Ti3AlC4 (space group Pm-3m)
functional: r²SCAN
r²SCAN adhesion energy per unit area on ruthenium (0001): 4.22 J/m²
r2SCAN wetting ratio with Ru(0001): 0.749